Calculated properties

Compound & Symmetry & Case & Method & Remark & Result \\
\hline
Mg4HgS5 & R3m & Hg vacancy & r2SCAN with HSE06 band edges & further charges may be stable & unpaired electrons (charge +2) 0.00; unpaired electrons (charge 0) 0.00; unpaired electrons (charge -1) 1; unpaired electrons (charge -2) 0.00 \\
Zn3Al2 & R-3m & - & DFT (r2SCAN) & - & reflectance (450 nm) 84 %; reflectance (550 nm) 78 %; reflectance (633 nm) 81 %; reflectance (650 nm) 82 % \\
Fe5CoGa2 & Pbam & - & DFT (r2SCAN) & - & volume 12.1 Å³ per atom \\
Ca3ZnIn & Cmcm, #63 & - & DFT (r2SCAN) & - & mean Bader basin volume (Ca) 18.3 Å³; mean Bader basin volume (Zn) 42.9 Å³; mean Bader basin volume (In) 51.0 Å³ \\
TiNb4O5 & P4/mmm, #123 & spin-orbit: if heavy & isotropic Eliashberg theory in r2SCAN & - & superconducting temperature by isotropic Eliashberg theory in r2SCAN, with any correction for spin-orbit coupling 0.8 K \\
NaTlCaO3 & P21/m, #11 & - & r2SCAN with spin–orbit coupling & - & valence spin splitting 0.00 meV; valence spin splitting coefficient α 0.00 eV Å; conduction spin splitting 0.00 meV; conduction spin splitting coefficient α 0.00 eV Å \\
Pt4Au5P & Amm2 & - & DFT (r2SCAN) & - & formation energy -0.12 eV per atom \\
Co2As2O7 & P21/c & - & DFT (r2SCAN) & - & magnetic moment 0.00 μB per atom \\
CeNi2Sn2 & I4/mmm & - & DFT (r2SCAN) & - & states at the Fermi level per eV per atom of its element (Ce 5d) 0.82; states at the Fermi level per eV per atom of its element (Ce 4f) 0.58; states at the Fermi level per eV per atom of its element (Ni 3d) 0.79; states at the Fermi level per eV per atom of its element (Sn 5s) 0.040; states at the Fermi level per eV per atom of its element (Sn 5p) 0.37 \\
CoZn6 & Fm-3m, #225 & - & DFT (r2SCAN) & - & log moment slope with log volume 1.94; hydrostatic bulk modulus 106 GPa \\
Li16Nb2ON8 & R-3, #148 & - & DFT (r2SCAN) & - & rms displacement along one axis at 298 K (Li) 0.107 Å; rms displacement along one axis at 298 K (Nb) 0.058 Å; rms displacement along one axis at 298 K (O) 0.077 Å; rms displacement along one axis at 298 K (N) 0.078 Å \\
BiRuO4 & P21/c & - & DFT (r2SCAN) & - & electron mass (along c) 0.47 m_e; electron mass (along b) 1.7 m_e; electron mass (normal to the bc plane) 48 m_e \\
TiMo7 & P4/mmm, #123 & -3% biaxial strain in the (001) plane & DFT (r2SCAN) & - & lattice constant a 4.315 Å; lattice constant c 6.446 Å; density 9.957 g/cm³; mean distance to the nearest neighbour 2.690 Å; shortest distance from Mo to its first shell of neighbours 2.688 Å; longest distance from Mo to its first shell of neighbours 2.698 Å \\
strontium stannate & P4/mbm, #127 & - & r2SCAN with spin–orbit coupling & - & valence spin splitting 0.00 meV; valence spin splitting coefficient α 0.00 eV Å; conduction spin splitting 0.00 meV; conduction spin splitting coefficient α 0.00 eV Å \\
Li2Nb3O3 & Cm, #8 & - & DFT (r2SCAN) & - & formation energy -1.93 eV per atom \\
Ba2LaTaO6 & R-3, #148 & - & DFT (r2SCAN) & doubtful: the cell's symmetry or starting geometry may have kept it from a lower structure & electron effective mass 0.86 electron masses \\